Computed values

r2SCAN gives tetragonal SnCs<sub>2</sub>ClI<sub>5</sub> (I4mm) a volume of the conventional unit cell of 800.8 Å³ and a number of atoms in the cell of 18.
EAM (force field) predicts that cubic Au (Fm-3m) has a volume of the conventional unit cell (4 atoms) of 67.92 Å³.
PBE gives orthorhombic GeSiO<sub>4</sub> (Cmmm) a conventional cell volume of 106.4 Å³ and a number of formula units Z of 2.
PBEsol gives orthorhombic AgTa<sub>2</sub> (Fmmm) a volume of the conventional unit cell (12 atoms) of 207.0 Å³ and a volume per atom of 17.25 Å³.
r2SCAN predicts that tetragonal In<sub>3</sub>Zr (I4/mmm) has a conventional cell volume (8 atoms) of 179.0 Å³.
r2SCAN+rVV10 gives triclinic GaIn<sub>5</sub>As<sub>2</sub>P<sub>4</sub> (P1) a unit-cell volume (12 atoms) of 303.9 Å³.
PET-OMat-S (machine-learned potential) gives orthorhombic HgCdMgO<sub>3</sub> (Cmc2<sub>1</sub>) a cell volume V of 378.2 Å³, a number of formula units Z of 4 and a volume per atom of 15.76 Å³.
MACE-MPA-0 (machine-learned potential) predicts that tetragonal Ru<sub>2</sub>Pb<sub>2</sub>O<sub>5</sub> (P4/mmm) has a volume of the unit cell (Z = 1) of 125.4 Å³.